{"formula": "zinc-blende CdS", "case": "Ta at an interstitial site (Ta_i)", "xc": "HSE06", "remark": "further charges may be stable", "zero phonon line (hole capture at charge +3) [eV]": 1.07, "relaxation energy (hole capture at charge +3) [eV]": 0.70, "mean phonon energy (hole capture at charge +3) [meV]": 32, "lower bound on the Huang Rhys factor (hole capture at charge +3)": 22.1, "classical barrier to nonradiative capture (hole capture at charge +3) [eV]": 0.05}
{"formula": "ErNi2P2", "sg": "I4/mmm", "xc": "r2SCAN", "superconducting temperature at other mu star without 4f moments (0.10) [K]": 0.00, "superconducting temperature at other mu star without 4f moments (0.16) [K]": 0.00}
{"formula": "NaYIn2I6", "sg": "R3", "xc": "r2SCAN", "remark": "doubtful", "hole mass (harmonic mean over directions) [m_e]": 1.851}
{"formula": "YCr6Si6", "sg": "Amm2", "xc": "r2SCAN", "field gradient Vzz (Y) [×10²¹ V/m²]": 1.61, "field gradient's asymmetry (Y)": 0.39}
{"formula": "Al (111) on ZnTe (110)", "xc": "r2SCAN+rVV10", "shortest distance across [Å]": 2.55, "interface dipole [eV]": -0.286}
{"formula": "Zr2Rh2Cu2InAl", "sg": "P-4m2", "xc": "r2SCAN", "interband ε2 (3 eV)": 15, "interband ε2 (5 eV)": 12}
{"formula": "Cu(111) on LaGaO3(100) (orthorhombic perovskite structure)", "xc": "r2SCAN+rVV10 with HSE06 band edges", "electron barrier [eV]": 1.81}
{"formula": "NaLiMnO3", "sg": "C2/m", "xc": "r2SCAN+U", "mean Bader basin volume (Na) [Å³]": 6.8, "mean Bader basin volume (Li) [Å³]": 3.2, "mean Bader basin volume (Mn) [Å³]": 6.8, "mean Bader basin volume (O) [Å³]": 13.3}
{"formula": "CuGeO3", "sg": "P-1", "xc": "r2SCAN+U", "largest spin moment within a sphere [μB]": 0.74}
{"formula": "BaMo2O7", "sg": "P-1", "case": "ISPIN = 1", "xc": "r2SCAN", "density [g/cm³]": 4.84, "cohesive energy [eV/atom]": 5.78}
{"formula": "Ti (0001) bonded to TaN-terminated TaN (11−21) (ε-TaN type)", "xc": "r2SCAN+rVV10", "spacing [Å]": 1.84}
{"formula": "InHf2O4N", "sg": "Cmcm", "case": "wavelength: 248, thickness: 2000, diameter: 50, bias: 3, gap: HSE06, bands: semilocal", "xc": "HSE06, with r2SCAN's spin-orbit correction", "calculated band gap in the photodiode [eV]": 4.33}
{"formula": "Au5Cu4Ge(110) surface", "sg": "P4/mmm", "case": "4.4 Å thin film", "xc": "r2SCAN", "mean distance to the nearest neighbour [Å]": 2.586, "distance between the film's outermost nuclei [Å]": 2.836, "shortest distance between two atoms [Å]": 2.557}
{"formula": "TaSi4C5", "sg": "P3m1", "xc": "GFN1-xTB (tight binding)", "lowest optical phonon at the zone centre (negative if imaginary) [cm⁻¹]": 70.30}
{"formula": "Ca2InVO6", "sg": "P2_1/c", "case": "conduction electrons", "xc": "r2SCAN + spin-orbit coupling", "Seebeck coefficient at 600 K (doping 1e+18 per cm³) [μV/K]": -812, "Seebeck coefficient at 600 K (doping 1e+19 per cm³) [μV/K]": -614, "Seebeck coefficient at 600 K (doping 1e+20 per cm³) [μV/K]": -417, "Seebeck coefficient at 600 K (doping 1e+21 per cm³) [μV/K]": -231}
{"formula": "Cr3Fe2Si2", "sg": "R3m", "xc": "r2SCAN", "Curie temperature [K]": 992, "mean field temperature [K]": 1720, "Curie Weiss temperature [K]": -2010, "magnon bandwidth [meV]": 880}
{"formula": "Na3Tl3FeBr8", "sg": "C2/m", "xc": "r2SCAN+U+rVV10", "hole mass (at 10° from the normal to the ab plane) [m_e]": 0.54, "hole mass (along b) [m_e]": 2.3, "hole mass (at 10° from a) [m_e]": 3.6}
{"formula": "Bi2Sb2STe5", "sg": "R3m", "case": "-1% uniaxial strain along [11-20]", "xc": "LDA", "hole mass (harmonic mean over directions) [m_e]": 0.189}
{"formula": "HoNiSb2", "sg": "P4/nmm", "xc": "r2SCAN", "permittivity at 633 nm (ε1)": -2.4, "permittivity at 633 nm (ε2)": 8.7}
{"formula": "Mg11HgAs8", "sg": "I4_1", "xc": "r2SCAN+rVV10", "volume [Å³ per atom]": 23.7}
{"formula": "PbF4", "sg": "I4/mmm", "xc": "r2SCAN+rVV10 and r2SCAN", "electron Frohlich coupling": 4.09, "electron polaron binding [meV]": 153, "electron polaron mass [m_e]": 1.7, "hole Frohlich coupling": 11.1, "mean longitudinal polar phonon [meV]": 35}
{"formula": "Y3Ru2Pb", "sg": "P4/mmm", "xc": "PET-OMat-S (machine-learned potential)", "volume [Å³ per atom]": 22.8}
{"formula": "MgSO4·H2O", "sg": "C2/c", "case": "holes", "xc": "r2SCAN + spin-orbit coupling", "remark": "The holes are so heavy that they may hop rather than move in bands, which the calculation assumes", "highest power factor over relaxation time (300 K) [×10¹⁰ W/(m K² s)]": 8.7, "highest power factor over relaxation time (600 K) [×10¹⁰ W/(m K² s)]": 14, "highest power factor over relaxation time (900 K) [×10¹⁰ W/(m K² s)]": 16}
{"formula": "Ag2Sc2GeO6", "sg": "C2/m", "xc": "r2SCAN", "vibrational free energy (50 K) [meV/atom]": 63, "vibrational free energy (100 K) [meV/atom]": 61, "vibrational free energy (200 K) [meV/atom]": 50, "vibrational free energy (298 K) [meV/atom]": 32, "vibrational free energy (600 K) [meV/atom]": -61, "vibrational free energy (1000 K) [meV/atom]": -239}